First-principles data

r2SCAN meta-GGA gives Al3Cu3Ni2 [P-1, #2] a states at the Fermi level per eV per atom of its element (Ni 3d) of 0.44, a states at the Fermi level per eV per atom of its element (Cu 3d) of 0.090 and a states at the Fermi level per eV per atom of its element (Al 3p) of 0.27.
a thermal average over PBEsol's bands (fitted to HSE06's, with spin-orbit coupling) predicts that BaS4Sn3 [Pm, #6] has a holes' conductivity mass on HSE06's bands of 0.522 mₑ.
DFT-LDA predicts that a sheet of Mg2VI6 [C2/m] (1 layer) has a surface electron affinity of 3.56 eV.
r2SCAN+rVV10 gives ClCsI2Li2 [Cmcm, #63] a volume of 33.7 Å³/atom.
PET-OMat-S (machine-learned potential) predicts that Cd2P4SiSn [I-4, #82] has a lowest optical phonon at the zone centre (negative if imaginary) of 61.99 cm⁻¹, a mean lattice thermal conductivity at 300 K of 10.19 W/(m K), a lattice thermal conductivity across the c axis at 300 K of 10.52 W/(m K), a lattice thermal conductivity along the c axis at 300 K of 9.531 W/(m K) and a mean lattice thermal conductivity at 300 K with a single isotope of each element of 10.51 W/(m K).
r2SCAN meta-GGA predicts that O6Sc2W [P321, #150] has an elastic constant (C11) of 285 GPa, an elastic constant (C12) of 116 GPa, an elastic constant (C13) of 132 GPa, an elastic constant (C33) of 223 GPa, an elastic constant (C44) of 78.6 GPa and an elastic constant (C14) of -1.3 GPa.
r2SCAN meta-GGA gives Sc5Sn2 [C2/c, #15] a mean Bader basin volume (Sc) of 17.0 Å³ and a mean Bader basin volume (Sn) of 39.2 Å³.
r2SCAN meta-GGA gives AlFe6GaNi8 [Cmmm, #65] a Poisson's ratio (Hill average) of 0.309, a longitudinal speed of sound in a polycrystal of 5.984 km/s, a transverse speed of sound in a polycrystal of 3.146 km/s and an elastic Debye temperature of 465.3 K.
r2SCAN+rVV10 predicts that Cl4LiSrTl [P21/m, #11] has an energy above hull of 54 meV/atom, a cohesive energy of 3.76 eV/atom, a density of 3.96 g/cm³ and a formation energy with spin-orbit coupling of -2.135 eV/atom.
DFT-LDA gives AlCdZr2 [P4/mmm, #123] a lowest optical phonon at the zone centre (negative if imaginary) of 105.2 cm⁻¹.
HSE06 hybrid DFT gives a N substitutional on S in AgAlHg2S4 [I-42m, #121] (remark: further charges may be stable) a transition level above valence band (+1/-1) of 0.53 eV and a transition level below conduction band (+1/-1) of 1.03 eV.
PET-MAD-S 1.6 (machine-learned potential) gives CPb6Si3 [R3m, #160] (remark: without LO-TO splitting) a highest zone-center phonon frequency of 451 cm-1.
HSE06 hybrid DFT predicts that O8P2V3 [P21/c, #14] has a sizes of the largest moments within atomic spheres (V) of 2.27 μB.
r2SCAN+U predicts that BiMnO5V [P-1, #2] has a bulk over shear modulus of 1.77, a longitudinal sound speed of 4.18 km/s, a transverse sound speed of 2.37 km/s, a mean sound speed of 2.64 km/s, a Debye temperature of 328 K and a minimum lattice thermal conductivity of 0.87 W/(m K).
r2SCAN meta-GGA gives Ge2Ir2NbV [Pm, #6] a mean electron effective mass of 0.43 m_e.
r2SCAN+rVV10 gives LiClO4·3H2O [P63mc, #186] an elastic constant (C11) of 60.0 GPa, an elastic constant (C12) of 24.5 GPa, an elastic constant (C13) of 12.6 GPa, an elastic constant (C33) of 35.3 GPa and an elastic constant (C44) of 11.6 GPa.
r2SCAN + SOC gives BiInNi2Zr2 [I-42d, #122] (remark: The undoped crystal's own electrons and holes change the coefficient by 10 μV/K or more up to 10¹⁹ per cm³ at 600 K and up to 10²⁰ at 900 K, and the second set's often at heavier doping and lower temperature too. Those values, of which some even have their sign reversed, hang on the gap, and on giving electrons and holes the same relaxation time. HSE06 gives these bands a gap of 0.50 eV) a undoped conductivity over relaxation time (300 K) of 0.00019 ×10¹⁸ per Ω m s, a undoped conductivity over relaxation time (600 K) of 0.092 ×10¹⁸ per Ω m s and a undoped conductivity over relaxation time (900 K) of 0.91 ×10¹⁸ per Ω m s.
r2SCAN meta-GGA gives O6P2Sr [P21/c, #14] (at 300 K) a frequency below which heat is carried in 100 nm grains (50%) of 77 cm-1 and a frequency below which heat is carried in 100 nm grains (90%) of 559 cm-1.
HSE06 hybrid DFT gives the vacancy-vacancy pair (Va_O–Va_O) in rutile GeO2 [P42/mnm, #136] (remark: at or just beyond a band edge in HSE06) a transition level above valence band (0/-2) of 4.00 eV and a transition level below conduction band (0/-2) of -0.27 eV.
r2SCAN with HSE06 band edges predicts that a F substitutional on O in BrMoNdO4 [P-1, #2] (site 2i at 0.19 0.43 0.7) (remark: further charges may be stable) has a zero phonon line (hole capture at charge 0) of 2.08 eV, a relaxation energy (hole capture at charge 0) of 1.26 eV, a mean phonon energy (hole capture at charge 0) of 60 meV, a classical barrier to nonradiative capture (hole capture at charge 0) of 0.13 eV, an emission peak if radiative (hole capture at charge 0) of 0.82 eV and an emission width at 300 K (hole capture at charge 0) of 0.72 eV.
r2SCAN meta-GGA predicts that InNb15 [Pm-3m, #221] has a shear modulus of 35.0 GPa, a Young's modulus of 98.1 GPa, a Poisson ratio of 0.40, a density of 8.58 g/cm³, a hydrostatic bulk modulus of 168 GPa and a universal anisotropy index of 0.84.
r2SCAN meta-GGA predicts that the (100) surface of HoCu4Cd [F-43m] (ending in half a plane of Ho over 2 Cu) has a work function of 3.14 eV.
r2SCANh gives C substituting for O (site 3 of 8) in SiO2 [P1] (1 in 32) a calculated gap between filled and empty levels of 4.130 eV, a net spin moment of the cell of 2 μB and a largest spin moment on one atom of 0.880 μB.
r2SCAN meta-GGA predicts that Ca2NbO6Ti [P21/m, #11] has a volume of 11.7 Å³/atom.